Computed values

| compound | space group | method | remark | result |
|---|---|---|---|---|
| Ruddlesden-Popper Ba2ZrO4 | I4/mmm, #139 | DFT-r2SCAN | - | second-order elastic constant C11 228 GPa; second-order elastic constant C12 58.1 GPa; second-order elastic constant C13 69.9 GPa; second-order elastic constant C33 198 GPa; second-order elastic constant C44 45.4 GPa; second-order elastic constant C66 63.0 GPa |
| Sc2Rh2Zn | C2/c, #15 | DFT-r2SCAN | - | second-order elastic constant C44 30.4 GPa; second-order elastic constant C55 35.6 GPa; second-order elastic constant C66 30.1 GPa; second-order elastic constant C15 -16.9 GPa; second-order elastic constant C25 12.8 GPa; second-order elastic constant C35 11.1 GPa |
| xieite (ferrous chromite) | - | r2SCAN+U | - | second-order elastic constant C11 423 GPa; second-order elastic constant C12 139 GPa; second-order elastic constant C13 107 GPa; second-order elastic constant C22 358 GPa; second-order elastic constant C23 135 GPa; second-order elastic constant C33 351 GPa |
| barium selenate (BaSeO4) | P2_1/c, #14 | DFT-r2SCAN | - | second-order elastic constant C11 113 GPa; second-order elastic constant C12 29.5 GPa; second-order elastic constant C13 26.7 GPa; second-order elastic constant C22 98.4 GPa; second-order elastic constant C23 32.0 GPa; second-order elastic constant C33 91.2 GPa |
| PdSn | Pnma, #62 | DFT-r2SCAN | - | second-order elastic constant C44 44.3 GPa; second-order elastic constant C55 72.5 GPa; second-order elastic constant C66 77.7 GPa |
| Ag2Rh2TiS6 | C2/m | DFT-r2SCAN | elastically unstable | second-order elastic constant C46 7.7 GPa |
| C14H8Li2O4 | P21/c | r2SCAN+rVV10 | - | second-order elastic constant C46 -1.3 GPa |
| BaAg2CuV2O8 | P-1, #2 | DFT-r2SCAN | - | second-order elastic constant C24 17.1 GPa; second-order elastic constant C25 5.8 GPa; second-order elastic constant C26 -4.0 GPa; second-order elastic constant C34 4.4 GPa; second-order elastic constant C35 -0.5 GPa; second-order elastic constant C36 5.9 GPa |
| Ba2MgPd2Al | Ibam | r2SCAN+rVV10 | - | second-order elastic constant C11 46.8 GPa; second-order elastic constant C12 16.1 GPa; second-order elastic constant C13 26.4 GPa; second-order elastic constant C22 17.1 GPa; second-order elastic constant C23 16.4 GPa; second-order elastic constant C33 36.0 GPa |
| AuAs2Te | P2/m, #10 | DFT-r2SCAN | - | second-order elastic constant C46 -17.3 GPa |
| DyAsTe | Pnma | DFT-r2SCAN | - | second-order elastic constant C44 48.2 GPa; second-order elastic constant C55 41.2 GPa; second-order elastic constant C66 69.3 GPa |
| SrCa8As6 | R-3, #148 | r2SCAN+rVV10 | - | second-order elastic constant C15 8.0 GPa |
| Cu3O2(BO3) | P21/c | DFT-r2SCAN | - | second-order elastic constant C11 77.5 GPa; second-order elastic constant C12 48.9 GPa; second-order elastic constant C13 57.5 GPa; second-order elastic constant C22 302 GPa; second-order elastic constant C23 59.2 GPa; second-order elastic constant C33 219 GPa |
| ZnAlMoO4 | Cmcm, #63 | r2SCAN+U | - | second-order elastic constant C11 293 GPa; second-order elastic constant C12 89.0 GPa; second-order elastic constant C13 103 GPa; second-order elastic constant C22 371 GPa; second-order elastic constant C23 180 GPa; second-order elastic constant C33 309 GPa |
| Ba4Bi2P | C2/m | r2SCAN+rVV10 | - | second-order elastic constant C44 22.2 GPa; second-order elastic constant C55 20.5 GPa; second-order elastic constant C66 20.6 GPa; second-order elastic constant C15 2.1 GPa; second-order elastic constant C25 -2.6 GPa; second-order elastic constant C35 0.5 GPa |
| SrMg2FeH8 | P-3m1, #164 | DFT-r2SCAN | - | second-order elastic constant C11 136 GPa; second-order elastic constant C12 23.9 GPa; second-order elastic constant C13 24.6 GPa; second-order elastic constant C33 103 GPa; second-order elastic constant C44 43.7 GPa; second-order elastic constant C14 -2.1 GPa |
| C14 TmOs2 | - | DFT-r2SCAN | - | second-order elastic constant C11 303 GPa; second-order elastic constant C12 202 GPa; second-order elastic constant C13 206 GPa; second-order elastic constant C33 283 GPa; second-order elastic constant C44 59.9 GPa |
| La2ZrO5 | Pnma, #62 | DFT-r2SCAN | - | second-order elastic constant C44 76.6 GPa; second-order elastic constant C55 60.2 GPa; second-order elastic constant C66 58.8 GPa |
| CaPd2Bi | Pmmn | DFT-r2SCAN | elastically unstable | second-order elastic constant C44 -0.6 GPa; second-order elastic constant C55 19.2 GPa; second-order elastic constant C66 27.7 GPa |
| Mg2NiIrO6 | P2_1/c, #14 | r2SCAN+U | - | second-order elastic constant C11 247 GPa; second-order elastic constant C12 113 GPa; second-order elastic constant C13 103 GPa; second-order elastic constant C22 339 GPa; second-order elastic constant C23 117 GPa; second-order elastic constant C33 233 GPa |
| BiSbF8 | P2_1/m, #11 | r2SCAN+rVV10 | - | second-order elastic constant C44 16.0 GPa; second-order elastic constant C55 22.3 GPa; second-order elastic constant C66 12.7 GPa; second-order elastic constant C15 3.4 GPa; second-order elastic constant C25 -4.9 GPa; second-order elastic constant C35 2.2 GPa |
| BiRh2Te2 | P63/mmc | r2SCAN+rVV10 | - | second-order elastic constant C11 124 GPa; second-order elastic constant C12 76.1 GPa; second-order elastic constant C13 41.1 GPa; second-order elastic constant C33 76.3 GPa; second-order elastic constant C44 34.2 GPa |
| LaRu2 | P6_3/mmc, #194 | DFT-r2SCAN | - | second-order elastic constant C11 188 GPa; second-order elastic constant C12 166 GPa; second-order elastic constant C13 118 GPa; second-order elastic constant C33 178 GPa; second-order elastic constant C44 13.8 GPa |
| Zn4BeS5 | I-4m2, #119 | DFT-r2SCAN | - | second-order elastic constant C11 144 GPa; second-order elastic constant C12 35.5 GPa; second-order elastic constant C13 65.6 GPa; second-order elastic constant C33 119 GPa; second-order elastic constant C44 53.6 GPa; second-order elastic constant C66 25.7 GPa |
| CuHg2GaSe4 | I-4 | r2SCAN+rVV10 | - | second-order elastic constant C11 79.3 GPa; second-order elastic constant C12 55.1 GPa; second-order elastic constant C13 53.8 GPa; second-order elastic constant C33 73.6 GPa; second-order elastic constant C44 28.5 GPa; second-order elastic constant C66 29.2 GPa |
| VRh4Pt | Cmmm, #65 | DFT-r2SCAN | - | second-order elastic constant C44 188 GPa; second-order elastic constant C55 195 GPa; second-order elastic constant C66 189 GPa |
| Ba2BiInS5 | Cmc2_1, #36 | r2SCAN+rVV10 | - | second-order elastic constant C11 94.9 GPa; second-order elastic constant C12 29.3 GPa; second-order elastic constant C13 38.5 GPa; second-order elastic constant C22 62.9 GPa; second-order elastic constant C23 33.5 GPa; second-order elastic constant C33 61.4 GPa |
| SrGa4O7 | Pmn2_1, #31 | DFT-r2SCAN | - | second-order elastic constant C11 88.0 GPa; second-order elastic constant C12 23.7 GPa; second-order elastic constant C13 17.2 GPa; second-order elastic constant C22 71.3 GPa; second-order elastic constant C23 13.4 GPa; second-order elastic constant C33 69.4 GPa |
| La2MgPt2 | P4/mbm | DFT-r2SCAN | - | second-order elastic constant C11 94.4 GPa; second-order elastic constant C12 65.9 GPa; second-order elastic constant C13 68.5 GPa; second-order elastic constant C33 123 GPa; second-order elastic constant C44 32.1 GPa; second-order elastic constant C66 33.3 GPa |
| HfZrTiNi2Pd2As4 | Pm, #6 | DFT-r2SCAN | - | second-order elastic constant C44 71.8 GPa; second-order elastic constant C55 57.3 GPa; second-order elastic constant C66 71.6 GPa; second-order elastic constant C15 5.9 GPa; second-order elastic constant C25 0.7 GPa; second-order elastic constant C35 4.6 GPa |
| Zr6TiSb2 | P-62m, #189 | DFT-r2SCAN | - | second-order elastic constant C11 183 GPa; second-order elastic constant C12 87.0 GPa; second-order elastic constant C13 77.5 GPa; second-order elastic constant C33 124 GPa; second-order elastic constant C44 69.9 GPa |
| Ti2PdPtGa2 | P-6m2 | DFT-r2SCAN | - | second-order elastic constant C11 306 GPa; second-order elastic constant C12 146 GPa; second-order elastic constant C13 97.0 GPa; second-order elastic constant C33 200 GPa; second-order elastic constant C44 41.9 GPa |